We ran GGA-PBEsol on K2CaH3F [Immm] (-0.5% biaxial strain in the (001) plane) (remark: without LO-TO splitting) and found that its highest Γ-point phonon frequency is 1301 cm^-1.
When the Al0.75Ga0.25As0.25Sb0.75/InAs heterojunction, coherently strained to (001)-oriented InAs is calculated with HSE06 + spin-orbit coupling, the CBM of InAs relative to Al0.75Ga0.25As0.25Sb0.75 is -1.256 eV, the VBM of Al0.75Ga0.25As0.25Sb0.75 relative to InAs is 0.198 eV, the computed band gap E_g of Al0.75Ga0.25As0.25Sb0.75 is 1.358 eV and the computed band gap E_g of InAs is 0.300 eV.
We ran r2SCAN + spin-orbit coupling on LiTlPtF6 [P-31c] and found that its r2SCAN gap with SOC is 2.79 eV.
We ran HSE06 on Th2Pt2Cd [P4/mbm] and found that its computed band-gap energy is 0.00 eV.
We ran HSE06 + spin-orbit coupling on the Ge0.3125Si0.6875/Ge0.53125Si0.46875 heterojunction, coherently strained to (110)-oriented Si and found that its CBM of Ge0.53125Si0.46875 relative to Ge0.3125Si0.6875 is 0.0490 eV, its VBM of Ge0.3125Si0.6875 relative to Ge0.53125Si0.46875 is -0.233 eV, its computed band gap E_g of Ge0.3125Si0.6875 is 0.848 eV and its computed band gap E_g of Ge0.53125Si0.46875 is 0.663 eV.
When Y3RhSi3 [C2/m] is calculated with r²SCAN, the second-order elastic constant C46 is 0.6 GPa.
We ran r2SCAN+U shifted to the HSE06 gap on RbLuNiO3 [Cmcm] and found that its refractive index n (λ → ∞) is 1.84, its ε_∞ is 3.39, its index of refraction at 589 nm is 1.88, its long-wavelength birefringence is 0.124, its birefringence at 589 nm is 0.147 and its Abbe value is 26.
We ran r2SCAN+rVV10 on LaTeCl [P4/nmm] and found that its La-site V_zz is -2.19 ×10²¹ V/m², its quadrupole asymmetry parameter for lanthanum is 0.00, its magnitude of C_Q(La) is 10.9 MHz, its highest-frequency La NQR line is 2.34 MHz, its Te-site V_zz is -9.51 ×10²¹ V/m² and its quadrupole asymmetry parameter for tellurium is 0.00.
We ran GGA-PBEsol on BaLaFe4O7 [I-4] and found that its cell parameter a is 6.293 Å, its lattice parameter c is 9.247 Å, its ρ is 5.547 g cm⁻³ and its average distance from each atom to its closest neighbor is 2.022 Å.
We ran r²SCAN on yttrium platinum antimonide [F-43m] (at 300 K) and found that its phonon frequency at which cumulative κ_lat reaches 50% of the total is 43 cm^-1 and its phonon frequency at which cumulative κ_lat reaches 90% of the total is 126 cm^-1.
When Ba2IrAuC [P4/mmm] is calculated with r²SCAN, the formation energy is -0.43 eV/atom.
When mobile electrons in CaVF7 [P21/m] is calculated with r2SCAN + spin-orbit coupling (remark: The electrons are so heavy that they may hop rather than move in bands, which the calculation assumes), the Seebeck coefficient α for a doping density of 1e+18/cm³ at 300 K is -796 μV/K, the Seebeck coefficient α for a doping density of 1e+19/cm³ at 300 K is -598 μV/K, the Seebeck coefficient α for a doping density of 1e+20/cm³ at 300 K is -400 μV/K and the Seebeck coefficient α for a doping density of 1e+21/cm³ at 300 K is -210 μV/K.
When SrPtO3 [Cmcm] is calculated with GGA-PBEsol (remark: doubtful), the orientationally averaged electronic relative permittivity ε_r,∞ is 7.421, the isotropic average of the lattice thermal conductivity tensor at 300 K is 25.51 W/(m·K), the κ_l,avg (300 K, no isotope scattering) is 25.84 W/(m·K) and the n_∞ (orientational average) is 2.724.
When Cs2BiSbS4 [P3m1] (3 + 3 superlattice) is calculated with HSE06, the hole effective mass (harmonic mean over directions) is 1.674 mₑ.
We ran r²SCAN on Ba3Sc2O5S [P4/mmm] and found that its vib. free energy (50 K) is 48 meV per atom, its vib. free energy (100 K) is 45 meV per atom, its vib. free energy (200 K) is 30 meV per atom, its vib. free energy (298 K) is 6 meV per atom, its vib. free energy (600 K) is -106 meV per atom and its vib. free energy (1000 K) is -312 meV per atom.
When Li4BaCa2Si2N6 [C2/m] is calculated with an estimate of Ce³⁺'s light (r2SCAN+U ΔSCF and a learned potential's force constants, scaled to measurement), the estimated photon energy of 5d → 4f emission from trivalent cerium is 1.94 eV.
When CsCl-type ScCu(100) surface (terminated by Sc over Cu) is calculated with r²SCAN, the workfunction is 3.49 eV.
We ran GGA-PBEsol on Sr2PtZn [R3m] (remark: doubtful) and found that its mean Fermi velocity ⟨v_F⟩ is 4.246 10⁵ m/s.
We ran CAM-B3LYP on Zn2Ge2P2SbAs [P1] and found that its volume is 22.7 Å³ per atom.
When Y2HfCo9 [R-3m] is calculated with r²SCAN, the μ_Y is -0.28 Bohr magnetons and the μ_Hf is -0.39 Bohr magnetons.
When a Mo_Zn center in cubic zinc selenide is calculated with HSE06, the (+2/+1) charge transition level above the VBM is 0.80 eV and the (+2/+1) charge transition level below the CBM is 1.62 eV.
We ran r²SCAN on InAlN2 [R-3m] and found that its volume is 10.4 Å³ per atom.
When CaRh2Sn2 [P4/nmm] is calculated with r²SCAN, the Ca-site V_zz is 0.69 ×10²¹ V/m², the quadrupole asymmetry parameter for calcium is 0.00, the magnitude of C_Q(Ca) is 0.677 MHz and the highest-frequency Ca NQR line is 0.145 MHz.
We ran GGA-PBEsol on a (110) slab of Hf3RuZn2 (about 9 Å thick, with Co for the outermost Ru) and found that its average distance from each atom to its closest neighbor is 2.702 Å, its thickness d from the bottommost to the topmost atom is 6.979 Å and its nearest-neighbor distance between a substituted site and the rest of the film is 2.510 Å.